Simulation summary

Task: estimate the r2SCAN meta-GGA result for CuPd$_2$Fe$_3$Sb$_3$ [Cm, monoclinic].
Answer: magnetic moment per formula unit 0.00 μB

Q: What does r2SCAN meta-GGA give for RuIrMn$_2$Y$_2$Ge$_4$ [C222, orthorhombic] (remark: another spin order may be lower)?
A: The magnetic moment per formula unit is 6.24 μB.

Task: estimate the r2SCAN meta-GGA result for V$_2$Ca$_2$O$_7$ [C2/m, monoclinic].
Answer: magnetic moment per formula unit 0.00 μB

Task: estimate the r2SCAN meta-GGA result for AlFeHf [Cmcm, orthorhombic].
Answer: magnetic moment per formula unit 0.00 μB

Task: estimate the r2SCAN+rVV10 result for hexagonal Y2O2S [P-3m1].
Answer: magnetic moment per formula unit 0.00 μB

Task: estimate the r2SCAN+rVV10 result for UNa$_5$Se$_5$ [C2/m, monoclinic].
Answer: magnetic moment per formula unit 0.00 μB

Task: estimate the r2SCAN+U result for V$_2$BeO$_6$ [I4/mmm, tetragonal].
Answer: magnetic moment per formula unit 0.00 μB

Q: What does HSE06+D3 give for ZrSe2 [P-3m1]?
A: The magnetic moment per formula unit is 0.00 μB.